Calculated properties

| Crystal | Space group | System | Functional | Remark | Result |
|---|---|---|---|---|---|
| Cu2ZrIn | Fm-3m | (110) surface, ending in Cu2ZrIn over Cu2ZrIn | r2SCAN meta-GGA | - | outward shift δz of outer Cu atoms with respect to mid-slab -0.02 Å; outward shift δz of outer Zr atoms with respect to mid-slab -0.09 Å; outward shift δz of outer In atoms with respect to mid-slab 0.17 Å |
| TaNbC2 | P-3m1 | - | r2SCAN meta-GGA | - | a 3.698 Å; unit-cell parameter c 8.862 Å |
| orthorhombic NbMg2N3 | Cmcm | - | HSE06+D3 | - | calculated minimum vertical gap between the valence and conduction bands 2.80 eV; calculated band gap with SOC 2.71 eV; density 4.31 g/cc; energy relative to competing phases 67 meV/atom |
| monoclinic Sb3GaS4Te2 | Cm | - | DFT-LDA | - | formation enthalpy -0.12 eV/atom |
| GaSbAs (As fraction 0.756) | F-43m | random substitutional alloy | r2SCAN+rVV10 | - | mean atomic volume 23.9 A^3/atom |
| tetragonal Ga3Pt12Ti | P4/mmm | - | r2SCAN meta-GGA | - | formation enthalpy -0.60 eV/atom |
| AuSc6S4 | Cmcm | - | r2SCAN meta-GGA | - | calculated energy band gap 0.00 eV |
| Ta10AgAu | C2/m | - | DFT (PBEsol) | - | lowest Γ-point phonon frequency excluding acoustic modes (imaginary reported as negative) 36.16 1/cm |
| rhombohedral AlAg2CsF6 | R-3 | - | HSE06 hybrid DFT | - | calculated minimum vertical gap between the valence and conduction bands 4.63 eV; calculated band gap with SOC 4.52 eV; calculated E_g^dir (with SOC) 4.52 eV |
| monoclinic PaCo3Na4O8 | C2/m | - | r2SCAN+U | - | electron effective mass m* 17.00 m_0 |
| orthorhombic Sr2SiSe4 | Ama2 | - | r2SCAN+rVV10 | - | mean atomic volume 28.3 A^3/atom |
| SrCu3Si | P4/nmm | - | HSE06 hybrid DFT | - | calculated energy band gap 0.00 eV |
| monoclinic AuPd5 | C2/m | - | r2SCAN meta-GGA | - | elastic stiffness C46 -18.2 GPa |
| amorphous Fe56Co19B15W10 | - | - | r2SCAN meta-GGA | a learned potential made the glass | harmonic phonon specific heat at 100 K 0.190 J/g·K; harmonic phonon specific heat at 150 K 0.263 J/g·K; harmonic phonon specific heat at 200 K 0.306 J/g·K; harmonic phonon specific heat at 250 K 0.332 J/g·K; harmonic phonon specific heat at 300 K 0.349 J/g·K; harmonic phonon specific heat at 400 K 0.369 J/g·K |
| orthorhombic AlAu2Mg3 | Immm | - | r2SCAN meta-GGA | - | elastic stiffness C11 88.1 GPa; elastic stiffness C12 64.0 GPa; elastic stiffness C13 60.1 GPa; elastic stiffness C22 95.9 GPa; elastic stiffness C23 47.2 GPa; elastic stiffness C33 150 GPa |
| BaSr3Sn2 | Pmc21 | electrons | HSE06 + spin-orbit coupling | - | 900 K Seebeck coefficient when doped to 1e+18 carriers per cubic centimeter -267 μV K⁻¹; 900 K Seebeck coefficient when doped to 1e+19 carriers per cubic centimeter -308 μV K⁻¹; 900 K Seebeck coefficient when doped to 1e+20 carriers per cubic centimeter -176 μV K⁻¹; 900 K Seebeck coefficient when doped to 1e+21 carriers per cubic centimeter -89 μV K⁻¹ |